Calculated properties

formula & symmetry & case & functional & remark & result \\
\hline
Ge & - & O_i–Bi_Ge complex & DFT-HSE06 & the host may rearrange around Bi_Ge–O_i(-1) & E_bind (Bi_Ge^• + O_i^× + 2 e⁻ → (Bi_Ge–O_i)′, positive means attraction) 0.00 eV \\
HfZrO4 (hafnium zirconium oxide) & #7 & Ga_Hf–Ga_Hf complex, an ordered alloy & DFT-HSE06 & the host may rearrange around Ga_Hf–Ga_Hf(0) & E_bind (Ga_Hf^× + Ga_Hf^× → (Ga_Hf–Ga_Hf)^×, positive means attraction) 1.63 eV \\
m-HfO2 & - & Cu_i–Sc_Hf complex & DFT-r2SCAN & - & E_bind (Sc_Hf′ + Cu_i^••• → (Sc_Hf–Cu_i)^••, positive means attraction) 1.15 eV; E_bind (Sc_Hf′ + Cu_i^•• → (Sc_Hf–Cu_i)^•, positive means attraction) 0.87 eV; E_bind (Sc_Hf′ + Cu_i^• → (Sc_Hf–Cu_i)^×, positive means attraction) 0.48 eV; E_bind (Sc_Hf′ + Cu_i′ → (Sc_Hf–Cu_i)′′, positive means attraction) 0.13 eV \\
CuAu-I ordered InGaAs2 & P-4m2 & Si on Ga's site next to a vacancy of In, an ordered alloy & DFT-HSE06 & Si_Ga–v_In(-1) can rearrange into a lower defect; Si_Ga–v_In can rearrange into a lower defect; v_In can rearrange into a lower defect & E_bind (Fermi level in the middle of the gap, positive means attraction) 0.52 eV \\
alpha-quartz SiO2 & #154 & Mg_Si–Ga_Si complex & DFT-HSE06 & the host may rearrange around Mg_Si(+1); a lower state of Mg_Si(+1) may be missing & E_bind (Fermi level at the valence band maximum, positive means attraction) 1.06 eV \\
InP (indium phosphide) & - & Mg_In–Cd_In complex & DFT-HSE06 & - & E_bind (Cd_In′ + Mg_In′ + h⁺ → (Cd_In–Mg_In)′, positive means attraction) -0.03 eV; E_bind (Cd_In′ + Mg_In′ → (Cd_In–Mg_In)′′, positive means attraction) -0.30 eV \\
monoclinic ZrO2 & #14 & Nb_Zr–Ca_Zr complex & DFT-HSE06 & - & E_bind (Ca_Zr′′ + Nb_Zr^• → (Ca_Zr–Nb_Zr)′, positive means attraction) 0.56 eV; E_bind (Ca_Zr′′ + Nb_Zr^× → (Ca_Zr–Nb_Zr)′′, positive means attraction) 0.12 eV; E_bind (Ca_Zr′′ + Nb_Zr′ → (Ca_Zr–Nb_Zr)′′′, positive means attraction) -0.29 eV \\
Si & - & C_Si–As_Si complex & DFT-HSE06 & - & E_bind (As_Si^• + C_Si^× → (As_Si–C_Si)^•, positive means attraction) -0.57 eV; E_bind (As_Si^• + C_Si^× + e⁻ → (As_Si–C_Si)^×, positive means attraction) -0.08 eV; E_bind (As_Si^• + C_Si^× + 2 e⁻ → (As_Si–C_Si)′, positive means attraction) 0.15 eV \\
alpha-Al2O3 & #167 & Cu_i–C_O complex & PBE0 & a level of C_O–Cu_i may be missing & E_bind (C_O^× + Cu_i^• → (C_O–Cu_i)^•, positive means attraction) 1.74 eV; E_bind (C_O′ + Cu_i^• → (C_O–Cu_i)^×, positive means attraction) 1.92 eV; E_bind (C_O′′ + Cu_i^• → (C_O–Cu_i)′, positive means attraction) 2.32 eV \\
monoclinic Ga2O3 & - & Ti_Ga–N_O complex & DFT-HSE06 & - & E_bind (N_O^• + Ti_Ga^• → (N_O–Ti_Ga)^••, positive means attraction) -0.40 eV; E_bind (N_O^× + Ti_Ga^• → (N_O–Ti_Ga)^•, positive means attraction) -0.17 eV; E_bind (N_O′ + Ti_Ga^• → (N_O–Ti_Ga)^×, positive means attraction) 0.55 eV \\
4H-SiC & - & Mg_Si–F_C complex & DFT-r2SCAN & - & E_bind (F_C^••• + Mg_Si′′ → (F_C–Mg_Si)^•, positive means attraction) 4.25 eV; E_bind (F_C^• + Mg_Si′′ → (F_C–Mg_Si)′, positive means attraction) 2.68 eV \\
rhombohedral LaAlO3 & #167 & Sr_La–F_O complex & DFT-HSE06 & - & E_bind (F_O^• + Sr_La^× → (F_O–Sr_La)^•, positive means attraction) 0.14 eV; E_bind (F_O^• + Sr_La′ → (F_O–Sr_La)^×, positive means attraction) 0.27 eV \\
AlN (aluminum nitride) & - & V_Al–Ge_Al complex & DFT-HSE06 & v_Al can rearrange into a lower defect & E_bind (Ge_Al^• + V_Al^• → (Ge_Al–V_Al)^••, positive means attraction) -0.50 eV; E_bind (Ge_Al^• + V_Al^× → (Ge_Al–V_Al)^•, positive means attraction) 0.26 eV; E_bind (Ge_Al^• + V_Al′ → (Ge_Al–V_Al)^×, positive means attraction) 0.89 eV; E_bind (Ge_Al^• + V_Al′′ → (Ge_Al–V_Al)′, positive means attraction) 1.29 eV; E_bind (Ge_Al^• + V_Al′′′ → (Ge_Al–V_Al)′′, positive means attraction) 1.74 eV \\
ZnO (zinc oxide) & - & V_Zn–Li_Zn complex & DFT-r2SCAN & Li_Zn probably holds its hole too weakly here & E_bind (Li_Zn′ + V_Zn′ → (Li_Zn–V_Zn)′′, positive means attraction) -0.37 eV; E_bind (Li_Zn′ + V_Zn′′ → (Li_Zn–V_Zn)′′′, positive means attraction) -0.90 eV \\
rutile GeO2 & P42/mnm & F on O's site next to Sb on Ge's site & DFT-r2SCAN & - & E_bind (F_O^• + Sb_Ge^• → (F_O–Sb_Ge)^••, positive means attraction) -0.76 eV \\
CdTe (cadmium telluride) & - & V_Te–Ga_Cd complex & DFT-HSE06 & - & E_bind (Ga_Cd^• + V_Te^•• → (Ga_Cd–V_Te)^•••, positive means attraction) -0.84 eV; E_bind (Ga_Cd^• + V_Te^× → (Ga_Cd–V_Te)^•, positive means attraction) 0.52 eV; E_bind (Ga_Cd^• + V_Te^× + 2 e⁻ → (Ga_Cd–V_Te)′, positive means attraction) 0.72 eV \\